First-principles data

Within r2SCAN meta-GGA, monoclinic SrLaMgTaO6 (space group #7) (remark: signs depend on the cell's orientation) is found to have an electro-optical coefficient r42 of -4.43 pm/V, an electro-optical coefficient r23 of -4.30 pm/V, an electro-optical coefficient r13 of 3.51 pm/V, an electro-optical coefficient r51 of 3.01 pm/V, an electro-optical coefficient r11 of -1.73 pm/V and an electro-optical coefficient r31 of 1.40 pm/V.

Within r2SCAN meta-GGA, LiPN2 (space group I-42d) (remark: signs depend on the cell's orientation) is found to have an electro-optical coefficient r41 of -0.81 pm/V and an electro-optical coefficient r63 of -0.17 pm/V.

half-Heusler HfPdSn (space group F-43m) was studied in r2SCAN meta-GGA (remark: signs depend on the cell's orientation), where its electro-optical coefficient r41 equals 0.92 pm/V.

hexagonal Ba3MgTiWO9 (space group #186) was studied in r2SCAN meta-GGA (remark: signs depend on the cell's orientation), where its electro-optical coefficient r33 equals 1.84 pm/V, its electro-optical coefficient r13 equals 0.26 pm/V and its electro-optical coefficient r51 equals -0.18 pm/V.

orthorhombic Na3POS3 (space group #36) was studied in r2SCAN meta-GGA (remark: signs depend on the cell's orientation), where its electro-optical coefficient r51 equals -1.55 pm/V, its electro-optical coefficient r42 equals -1.48 pm/V, its electro-optical coefficient r13 equals -0.79 pm/V, its electro-optical coefficient r23 equals -0.32 pm/V and its electro-optical coefficient r33 equals 0.27 pm/V.

triclinic Se2F (space group #1) was studied in r2SCAN and r2SCAN+rVV10 (remark: signs depend on the cell's orientation), where its electro-optical coefficient r13 equals -20.7 pm/V, its electro-optical coefficient r11 equals 16.3 pm/V, its electro-optical coefficient r53 equals 10.9 pm/V, its electro-optical coefficient r31 equals 8.86 pm/V, its electro-optical coefficient r51 equals -8.36 pm/V and its electro-optical coefficient r12 equals -6.61 pm/V.

monoclinic CsNa2Be6(BO3)5 (space group #5) was studied in r2SCAN meta-GGA (remark: signs depend on the cell's orientation), where its electro-optical coefficient r22 equals -0.32 pm/V, its electro-optical coefficient r43 equals 0.27 pm/V, its electro-optical coefficient r32 equals 0.22 pm/V, its electro-optical coefficient r61 equals -0.21 pm/V, its electro-optical coefficient r63 equals 0.16 pm/V and its electro-optical coefficient r52 equals 0.14 pm/V.

Within r2SCAN meta-GGA, ZrOSe (space group P213) (remark: signs depend on the cell's orientation) is found to have an electro-optical coefficient r41 of -3.08 pm/V.

orthorhombic BaAu2SnS4 (barium gold tin sulfide) (space group #20) was studied in r2SCAN and r2SCAN+rVV10 (remark: signs depend on the cell's orientation), where its electro-optical coefficient r63 equals -2.29 pm/V, its electro-optical coefficient r41 equals -2.25 pm/V and its electro-optical coefficient r52 equals -0.22 pm/V.

monoclinic LiGa(NH2)4 (space group #4) was studied in r2SCAN and r2SCAN+rVV10 (remark: signs depend on the cell's orientation), where its electro-optical coefficient r12 equals 0.06 pm/V and its electro-optical coefficient r63 equals 0.00 pm/V.

Ag2GaBSe4 (space group I-4) was studied in r2SCAN meta-GGA (remark: signs depend on the cell's orientation), where its electro-optical coefficient r41 equals -3.26 pm/V, its electro-optical coefficient r63 equals -2.48 pm/V, its electro-optical coefficient r51 equals 2.33 pm/V and its electro-optical coefficient r13 equals 2.03 pm/V.

Within r2SCAN meta-GGA, orthorhombic SrO3 (strontium oxide) (space group #41) (remark: signs depend on the cell's orientation) is found to have an electro-optical coefficient r33 of 2.83 pm/V, an electro-optical coefficient r51 of -2.65 pm/V, an electro-optical coefficient r42 of -1.58 pm/V, an electro-optical coefficient r23 of -1.26 pm/V and an electro-optical coefficient r13 of -0.85 pm/V.

monoclinic PS3F (space group #7) was studied in r2SCAN and r2SCAN+rVV10 (remark: signs depend on the cell's orientation), where its electro-optical coefficient r11 equals -13.5 pm/V, its electro-optical coefficient r21 equals 1.90 pm/V, its electro-optical coefficient r42 equals 1.38 pm/V, its electro-optical coefficient r33 equals -1.09 pm/V, its electro-optical coefficient r51 equals -0.87 pm/V and its electro-optical coefficient r62 equals 0.77 pm/V.

Within r2SCAN meta-GGA, CsVO2(SeO3) (space group P21) (remark: signs depend on the cell's orientation) is found to have an electro-optical coefficient r63 of -1.94 pm/V and an electro-optical coefficient r52 of -1.37 pm/V.

tetragonal Na5Y4Si4O16F (space group #82) was studied in r2SCAN meta-GGA (remark: signs depend on the cell's orientation), where its electro-optical coefficient r63 equals 0.29 pm/V, its electro-optical coefficient r41 equals 0.22 pm/V and its electro-optical coefficient r51 equals 0.02 pm/V.

orthorhombic Sn2IF3 (space group #20) was studied in r2SCAN meta-GGA (remark: signs depend on the cell's orientation), where its electro-optical coefficient r41 equals -2.96 pm/V, its electro-optical coefficient r52 equals -0.85 pm/V and its electro-optical coefficient r63 equals 0.03 pm/V.

monoclinic BaSO3 (space group #6) was studied in r2SCAN meta-GGA (remark: signs depend on the cell's orientation), where its electro-optical coefficient r51 equals 0.30 pm/V, its electro-optical coefficient r23 equals 0.22 pm/V, its electro-optical coefficient r42 equals 0.14 pm/V and its electro-optical coefficient r33 equals 0.12 pm/V.

monoclinic In(NO3)3 (space group #9) was studied in r2SCAN meta-GGA (remark: signs depend on the cell's orientation), where its electro-optical coefficient r53 equals 0.55 pm/V, its electro-optical coefficient r51 equals -0.27 pm/V, its electro-optical coefficient r13 equals -0.17 pm/V and its electro-optical coefficient r31 equals 0.15 pm/V.

monoclinic SrHfGe2O7 (space group #5) was studied in r2SCAN meta-GGA (remark: signs depend on the cell's orientation), where its electro-optical coefficient r43 equals -2.17 pm/V, its electro-optical coefficient r32 equals -1.81 pm/V, its electro-optical coefficient r41 equals 1.47 pm/V, its electro-optical coefficient r52 equals 0.83 pm/V, its electro-optical coefficient r61 equals 0.80 pm/V and its electro-optical coefficient r22 equals -0.41 pm/V.

SrLaCoO4 (space group I4mm) was studied in r2SCAN and r2SCAN+U (remark: signs depend on the cell's orientation), where its electro-optical coefficient r13 equals 7.10 pm/V, its electro-optical coefficient r51 equals 2.89 pm/V and its electro-optical coefficient r33 equals 1.05 pm/V.

Within r2SCAN meta-GGA, LaYO2(O2) (space group Cm) (remark: signs depend on the cell's orientation) is found to have an electro-optical coefficient r13 of 1.26 pm/V, an electro-optical coefficient r53 of -1.08 pm/V, an electro-optical coefficient r21 of -1.07 pm/V, an electro-optical coefficient r62 of -0.93 pm/V, an electro-optical coefficient r31 of -0.90 pm/V and an electro-optical coefficient r42 of -0.74 pm/V.

Within r2SCAN meta-GGA, triclinic ZnGa2SeS3 (space group #1) (remark: signs depend on the cell's orientation) is found to have an electro-optical coefficient r51 of -0.31 pm/V, an electro-optical coefficient r23 of 0.22 pm/V, an electro-optical coefficient r13 of -0.20 pm/V, an electro-optical coefficient r42 of 0.15 pm/V, an electro-optical coefficient r22 of 0.13 pm/V and an electro-optical coefficient r61 of 0.10 pm/V.

tetragonal Zn2SnGeN4 (space group #82) was studied in r2SCAN meta-GGA (remark: signs depend on the cell's orientation), where its electro-optical coefficient r51 equals 0.56 pm/V, its electro-optical coefficient r13 equals 0.50 pm/V, its electro-optical coefficient r63 equals -0.47 pm/V and its electro-optical coefficient r41 equals -0.39 pm/V.